r2SCAN+U predicts that tetragonal Co1 Fe1 Mg30 O32 in P4/mmm has a cobalt 3d occupation number per atom of 7.2, an occupied Co 3d band center relative to the valence band maximum of -3.61 eV, an iron 3d occupation number per atom of 6.2, an occupied Fe 3d band center relative to the valence band maximum of -3.40 eV, an oxygen 2p occupation number per atom of 5.5 and an occupied O 2p band center relative to the valence band maximum of -3.87 eV.
r²SCAN predicts that YCrO4F in C2/m has a fluorine 2p occupation number per atom of 5.6 and an occupied F 2p band center relative to the valence band maximum of -2.21 eV.
r²SCAN predicts that orthorhombic F6 Na3 Nb1 O1 in P212121 has a niobium 4d occupation number per atom of 2.3, an occupied Nb 4d band center relative to the valence band maximum of -2.94 eV, an oxygen 2p occupation number per atom of 4.7, an occupied O 2p band center relative to the valence band maximum of -0.50 eV, a fluorine 2p occupation number per atom of 5.6 and an occupied F 2p band center relative to the valence band maximum of -1.91 eV.
r²SCAN predicts that Y3Rh4Sn in R-3m has an yttrium 4d occupation number per atom of 2.0, an occupied Y 4d band center relative to the Fermi level of -2.78 eV, a rhodium 4d occupation number per atom of 8.4, an occupied Rh 4d band center relative to the Fermi level of -2.59 eV, a tin 5s occupation number per atom of 1.3 and an occupied Sn 5s band center relative to the Fermi level of -8.39 eV.
r²SCAN predicts that KNi2Se3 in R-3m has a potassium 3p occupation number per atom of 6.0, an occupied K 3p band center relative to the valence band maximum of -14.33 eV, a nickel 3d occupation number per atom of 8.7, an occupied Ni 3d band center relative to the valence band maximum of -1.51 eV, a selenium 4p occupation number per atom of 4.6 and an occupied Se 4p band center relative to the valence band maximum of -3.13 eV.
r2SCAN+rVV10 predicts that trigonal Br6 K1 Sm1 Sr1 in P-31c has a potassium 3p occupation number per atom of 6.0, an occupied K 3p band center relative to the valence band maximum of -11.62 eV, a samarium 5d occupation number per atom of 1.7, a bromine 4p occupation number per atom of 5.6 and an occupied Br 4p band center relative to the valence band maximum of -1.02 eV.
r2SCAN+rVV10 predicts that tetragonal Au1 K5 O2 Pd1 in P4/mmm has an oxygen 2p occupation number per atom of 5.2 and an occupied O 2p band center relative to the valence band maximum of -2.12 eV.
r²SCAN gives trigonal Au1 Pt2 Te3 in P-3m1 a platinum 5d occupation number per atom of 9.0, an occupied Pt 5d band center relative to the Fermi level of -3.30 eV, a gold 5d occupation number per atom of 9.7, an occupied Au 5d band center relative to the Fermi level of -3.44 eV, a tellurium 5s occupation number per atom of 1.9 and an occupied Te 5s band center relative to the Fermi level of -11.53 eV.